Cd$_2$KCsSPo$_2$ [Cm, #8], biaxial ε$_∥$ = +2.4%, (001) plane
functional: HSE06
longest S bond length in the first coordination shell: 2.532 Å
(001) out-of-plane strain: -2.133 %

C$_3$H$_3$BrN$_2$S$_3$ [P2$_1$/m, #11], biaxial ε$_∥$ = -1.5%, (001) plane
functional: r2SCAN+D3(BJ)
longest S bond length in the first coordination shell: 1.801 Å